First-principles data

crystal; symmetry; system; functional; remark; result
amorphous Si4O5N2; -; As on Si's site; HSE06; "this method failed its lab check in oxides; a learned potential made the glass; HSE06 spreads holes too much in silica"; "standard deviation of the (+1/0) trap level above EV among sites 0.52 eV; standard deviation of the (0/-1) trap level above EV among sites 0.53 eV; standard deviation of the (+1/-1) trap level above EV among sites 0.49 eV"
half-Heusler NiYSb; -; As at the Sb position (As_Sb), growth conditions giving the lowest defect formation energy; r²SCAN with HSE06 band edges; -; formation energy (charge 0, Fermi level at VBM) 0.67 eV
AlIr2TaCa; I-4m2; -; r2SCAN; -; volume 19.2 Å³/atom
CoTiSi; P-62m; -; PBEsol+DMFT; -; "highest long-lived on-site d-electron moment in the paramagnetic (PM) phase 0.178 Bohr magnetons; largest unscreened (instantaneous) d-shell local moment 1.609 Bohr magnetons; mass enhancement m*/m 1.292"
Ag2SiSeS2; Cmc2_1; (100) surface plane; r²SCAN+rVV10; -; surface formation energy 0.29 J m-2
Ba3SiS5; I4/mcm; T = 300 K; r²SCAN+rVV10; -; "a-axis lattice thermal conductivity of a single 100 nm grain 0.79 W m⁻¹ K⁻¹; intragranular κ_lat along the b axis (grain size 100 nm) 0.79 W m⁻¹ K⁻¹; lattice thermal conductivity along the c axis within a single 100 nm grain 0.85 W m⁻¹ K⁻¹"
C8H16CoO12; P-1; -; r²SCAN+U+rVV10; -; "Néel temperature 0.074 K; T_MFA 0.65 K; TCW -0.65 K; magnon bandwidth 0.10 meV; maximum magnon propagation speed 0.050 km/s"
InIrMg2Ba; P4/mmm; -; r2SCAN; -; "shortest Mg–Ir bond length 2.56 Å; shortest Ir–In bond length 2.59 Å; shortest Ba–In bond length 3.62 Å"
PtNiFeMo; I-4m2; -; r²SCAN+SOC; -; spin magnetization 0.53 T
Pd9Sr2Ba; R-3m; -; r2SCAN; -; volume 19.7 Å³/atom
Zr2Si; Pnma; -; r2SCAN; -; "largest sphere-integrated spin magnetic moment 0.19 Bohr magnetons; splitting between spin-up and spin-down bands averaged over the top 1 eV of filled states 0.032 eV; splitting between spin-up and spin-down bands averaged over the bottom 1 eV of empty states 0.042 eV; maximum current spin polarization 8 %; altermagnetic stabilisation energy, min E_other − min EAM -1.7 meV per magnetic atom"
Ba3CuSb2O9; C2/m; -; r2SCAN; "has imaginary modes; without LO-TO splitting"; maximum zone-center phonon frequency (no LO-TO splitting) 706 cm^-1
Ge2TeSe; R3m; F at the Te position (F_Te), growth conditions giving the lowest defect formation energy; r²SCAN+rVV10 with HSE06 band edges; -; "formation energy (charge +1, Fermi level at VBM) 1.76 eV; formation energy (charge 0, Fermi level at VBM) 1.05 eV; formation energy (charge -1, Fermi level at VBM) 1.07 eV"
AuMg5Y6; Cmmm; -; r2SCAN; -; volume 26.7 Å³/atom
WTa2S5Se; Cm; -; LDA; doubtful: it includes the strain energy of another functional's geometry; formation energy per atom -1.13 eV per atom
Gd2NCl3; Pbcn; -; r²SCAN shifted to the HSE06 gap; -; "direct absorption onset at α = 1 μm⁻¹ 4.78 eV; theoretical absorption edge offset above Eg 0.05 eV; direct absorption onset at α = 10 μm⁻¹ 4.93 eV; absorption coefficient at 589 nm from direct transitions 0.00 per μm; ideal PCE at 0.5 μm absorber thickness (direct transitions only) 0.0 %"